{"compound": "Na₅YO₄ (sodium yttrium oxide)", "space_group": "No. 71", "method": "DFT (r2SCAN)", "cell volume V (20 atoms) [Å³]": 285.0}
{"compound": "anatase HfO₂", "method": "DFT (LDA)", "cell volume V (12 atoms) [Å³]": 162.0}
{"compound": "CsMgAs", "space_group": "P4/nmm", "method": "DFT (PBE)", "cell volume V [Å³]": 193.7, "number of formula units Z": 2}
{"compound": "CsK3U2Te6", "space_group": "C2/m", "method": "r2SCAN+rVV10", "cell volume V [Å³]": 939.8, "number of formula units Z": 2, "volume per atom [Å³]": 39.16}
{"compound": "Pb₂HfTiO₆ (lead hafnium titanium oxide)", "space_group": "No. 25", "method": "SevenNet-0+D3(BJ) (machine-learned potential)", "cell volume V [Å³]": 135.7, "number of formula units Z": 1, "volume per atom [Å³]": 13.57}
{"compound": "Nb₂RuH₂ (niobium ruthenium hydride)", "space_group": "No. 139", "method": "DFT (r2SCAN)", "cell volume V (Z = 2) [Å³]": 106.3}
{"compound": "RuCu2Al3", "space_group": "P4/mmm", "method": "DFT (PBEsol)", "cell volume V (Z = 1) [Å³]": 78.15, "volume per atom [Å³]": 13.03}
{"compound": "LiSnSb (lithium tin antimonide)", "space_group": "No. 129", "method": "DFT (r2SCAN)", "cell volume V (Z = 2) [Å³]": 145.4, "volume per atom [Å³]": 24.24}
{"compound": "Re₂Co₂Pd₂GaAl", "space_group": "No. 115", "method": "r2SCAN+rVV10", "cell volume V [Å³]": 107.9, "number of formula units Z": 1}
{"compound": "C4H10S", "space_group": "P1", "method": "DFT (LDA)", "cell volume V [Å³]": 239.8, "number of formula units Z": 2}
{"compound": "KLi₂IrH₆ (potassium lithium iridium hydride)", "space_group": "No. 164", "method": "DFT (LDA)", "cell volume V (10 atoms) [Å³]": 125.2}
{"compound": "HfRu₂Ge (hafnium ruthenium germanide)", "space_group": "No. 225", "method": "MACE-MPA-0 (machine-learned potential)", "cell volume V [Å³]": 242.2, "number of formula units Z": 4, "volume per atom [Å³]": 15.14}